Computed values

1. GaAuRb<sub>2</sub>Cl<sub>6</sub> (space group P1): r²SCAN+rVV10 V<sub>zz</sub> at the Ga nucleus 3.44 ×10²¹ V/m², EFG asymmetry parameter η at the Ga site 0.17, magnitude of C<sub>Q</sub>(Ga) 14.2 MHz, position of the highest-frequency peak in the gallium NQR spectrum 7.15 MHz
2. Pd<sub>2</sub>LuSi<sub>2</sub> (space group I4/mmm), palladium-site gold (Au<sub>Pd</sub>), 1 in 10: r²SCAN N(E) within ~0.4 eV of E<sub>F</sub> 0.425 states/eV per atom
3. A15 IrMo<sub>3</sub>: r²SCAN mean atomic volume 15.3 A^3/atom
4. FeWSi (space group F-43m): HSE calculated band-gap energy 0.59 eV
5. ZrP2S6 (space group P42/m): r²SCAN 11 component of the elastic stiffness tensor in Voigt notation 45.5 GPa, 12 component of the elastic stiffness tensor in Voigt notation 2.1 GPa, 13 component of the elastic stiffness tensor in Voigt notation 15.0 GPa, 33 component of the elastic stiffness tensor in Voigt notation 95.6 GPa, 44 component of the elastic stiffness tensor in Voigt notation 14.3 GPa, 66 component of the elastic stiffness tensor in Voigt notation 5.4 GPa
6. In<sub>2</sub>Ca<sub>4</sub>N (space group I4<sub>1</sub>/amd): r²SCAN mean Bader effective charge Q<sub>B</sub> of Ca 1.33 e, mean Bader effective charge Q<sub>B</sub> of In -1.62 e, mean Bader effective charge Q<sub>B</sub> of N -2.07 e
7. CaAl2La (space group Fm-3m): vdW-DF-cx (remark: doubtful: it includes the strain energy of another functional's geometry) ΔE<sub>f</sub> -0.31 eV atom⁻¹
8. high-temperature barium metasilicate (001)/cubic indium phosphide (110): r²SCAN+rVV10 ideal work of separation 0.461 J/m^2, shortest interfacial contact distance 2.18 Å, interface dipole potential step ΔV -1.65 eV